* Hf5Co8Rh2In5 in I4/m, #87, double counting: fixed, bands: r2scan, kelvin: 600: r2SCAN+DMFT at 600 K with a fixed double counting relative DMFT spectral weight of the magnetic ions at the poorer gap edge (taken as 0 for no gap or a gap set by a wide band) 0.00 %, electronic heat capacity coefficient by DMFT 110 mJ/(mol K²)
* Ti3TaGa2N2 in P3m1, #156: PBEsol+DMFT at 600 K with a fixed double counting relative DMFT spectral weight of the magnetic ions at the poorer gap edge (taken as 0 for no gap or a gap set by a wide band) 0.00 %, electronic heat capacity coefficient by DMFT 9.28 mJ/(mol K²)
* ZrTaTe4 in P-3m1, #164: PBEsol+DMFT at 600 K with a fixed double counting relative DMFT spectral weight of the magnetic ions at the poorer gap edge (taken as 0 for no gap or a gap set by a wide band) 0.00 %, electronic heat capacity coefficient by DMFT 10.02 mJ/(mol K²)
* MgTiNi in P4/nmm, #129: r2SCAN+DMFT at 600 K with a fixed double counting relative DMFT spectral weight of the magnetic ions at the poorer gap edge (taken as 0 for no gap or a gap set by a wide band) 0.00 %, electronic heat capacity coefficient by DMFT 6.75 mJ/(mol K²)
* Ti8Nb in I4/mmm: PBEsol+DMFT at 600 K with a fixed double counting relative DMFT spectral weight of the magnetic ions at the poorer gap edge (taken as 0 for no gap or a gap set by a wide band) 0.00 %, electronic heat capacity coefficient by DMFT 43.74 mJ/(mol K²)
* Y5Mo2O12 in C2/m: PBEsol+DMFT at 600 K relative DMFT spectral weight of the magnetic ions at the poorer gap edge (taken as 0 for no gap or a gap set by a wide band) 0.00 %, electronic heat capacity coefficient by DMFT 48 mJ/(mol K²)
* V6InSn in P4/mmm, #123, double counting: fixed, bands: pbesol, kelvin: 600: PBEsol+DMFT at 600 K with a fixed double counting relative DMFT spectral weight of the magnetic ions at the poorer gap edge (taken as 0 for no gap or a gap set by a wide band) 0.00 %, electronic heat capacity coefficient by DMFT 56 mJ/(mol K²)
* Hf3Ti2N6 in C2/m, double counting: fixed, bands: pbesol, kelvin: 600: PBEsol+DMFT at 600 K with a fixed double counting relative DMFT spectral weight of the magnetic ions at the poorer gap edge (taken as 0 for no gap or a gap set by a wide band) 0.00 %, electronic heat capacity coefficient by DMFT 9 mJ/(mol K²)
* Ti3Zn in Pm-3m, #221: PBEsol+DMFT at 600 K with a fixed double counting relative DMFT spectral weight of the magnetic ions at the poorer gap edge (taken as 0 for no gap or a gap set by a wide band) 0.00 %, electronic heat capacity coefficient by DMFT 12 mJ/(mol K²)
* Ti4Mn3Al in P4/mmm, double counting: fixed, bands: pbesol, kelvin: 600: PBEsol+DMFT at 600 K with a fixed double counting relative DMFT spectral weight of the magnetic ions at the poorer gap edge (taken as 0 for no gap or a gap set by a wide band) 0.00 %, electronic heat capacity coefficient by DMFT 26.4 mJ/(mol K²)
* YV2Ga4 in I4/mmm: PBEsol+DMFT at 600 K with a fixed double counting relative DMFT spectral weight of the magnetic ions at the poorer gap edge (taken as 0 for no gap or a gap set by a wide band) 0.00 %, electronic heat capacity coefficient by DMFT 13.44 mJ/(mol K²)
* Sc2Ru in I4/mcm, #140: r2SCAN+DMFT at 600 K with a fixed double counting relative DMFT spectral weight of the magnetic ions at the poorer gap edge (taken as 0 for no gap or a gap set by a wide band) 0.00 %, electronic heat capacity coefficient by DMFT 4.17 mJ/(mol K²)
* La12Co6Al in Im-3: r2SCAN+DMFT at 600 K with a fixed double counting relative DMFT spectral weight of the magnetic ions at the poorer gap edge (taken as 0 for no gap or a gap set by a wide band) 0.00 %, electronic heat capacity coefficient by DMFT 36.3 mJ/(mol K²)
* Li4HgNiO3 in P4/mmm, double counting: following, bands: pbesol, kelvin: 600: PBEsol+DMFT at 600 K relative DMFT spectral weight of the magnetic ions at the poorer gap edge (taken as 0 for no gap or a gap set by a wide band) 0.00 %, electronic heat capacity coefficient by DMFT 1.8 mJ/(mol K²)
* MnFeB2 in Amm2, #38: r2SCAN+DMFT at 600 K with a fixed double counting relative DMFT spectral weight of the magnetic ions at the poorer gap edge (taken as 0 for no gap or a gap set by a wide band) 0.00 %, electronic heat capacity coefficient by DMFT 50.36 mJ/(mol K²)
* Ti4FeSb2 in I4/mcm, #140: r2SCAN+DMFT at 600 K with a fixed double counting relative DMFT spectral weight of the magnetic ions at the poorer gap edge (taken as 0 for no gap or a gap set by a wide band) 0.00 %, electronic heat capacity coefficient by DMFT 27.72 mJ/(mol K²)
* Ti5Te8 in C2/m, #12: PBEsol+DMFT at 600 K with a fixed double counting relative DMFT spectral weight of the magnetic ions at the poorer gap edge (taken as 0 for no gap or a gap set by a wide band) 0.00 %, electronic heat capacity coefficient by DMFT 41.5 mJ/(mol K²)
* Lu3Sc3V6Ge5Si in Imm2, double counting: fixed, bands: pbesol, kelvin: 600: PBEsol+DMFT at 600 K with a fixed double counting relative DMFT spectral weight of the magnetic ions at the poorer gap edge (taken as 0 for no gap or a gap set by a wide band) 0.00 %, electronic heat capacity coefficient by DMFT 88 mJ/(mol K²)
* VRh in Pm-3m, #221, double counting: fixed, bands: pbesol, kelvin: 600: PBEsol+DMFT at 600 K with a fixed double counting relative DMFT spectral weight of the magnetic ions at the poorer gap edge (taken as 0 for no gap or a gap set by a wide band) 0.00 %, electronic heat capacity coefficient by DMFT 27.0 mJ/(mol K²)
* Ti2Cr2AlC3 MAX phase, double counting: fixed, bands: pbesol, kelvin: 600: PBEsol+DMFT at 600 K with a fixed double counting relative DMFT spectral weight of the magnetic ions at the poorer gap edge (taken as 0 for no gap or a gap set by a wide band) 0.00 %, electronic heat capacity coefficient by DMFT 21.6 mJ/(mol K²)
* CoNi3Si4 in Pm, double counting: fixed, bands: r2scan, kelvin: 600: r2SCAN+DMFT at 600 K with a fixed double counting relative DMFT spectral weight of the magnetic ions at the poorer gap edge (taken as 0 for no gap or a gap set by a wide band) 0.00 %, electronic heat capacity coefficient by DMFT 4.8 mJ/(mol K²)
* NiPtSi2 in P2_1/m, #11: PBEsol+DMFT at 600 K with a fixed double counting relative DMFT spectral weight of the magnetic ions at the poorer gap edge (taken as 0 for no gap or a gap set by a wide band) 0.00 %, electronic heat capacity coefficient by DMFT 3.76 mJ/(mol K²)
* Zr3Co3Ge2As in P-62m, double counting: fixed, bands: pbesol, kelvin: 600: PBEsol+DMFT at 600 K with a fixed double counting relative DMFT spectral weight of the magnetic ions at the poorer gap edge (taken as 0 for no gap or a gap set by a wide band) 0.00 %, electronic heat capacity coefficient by DMFT 46.8 mJ/(mol K²)
* Hf2Ni9Ge in R3m, #160: PBEsol+DMFT at 600 K with a fixed double counting relative DMFT spectral weight of the magnetic ions at the poorer gap edge (taken as 0 for no gap or a gap set by a wide band) 0.00 %, electronic heat capacity coefficient by DMFT 19 mJ/(mol K²)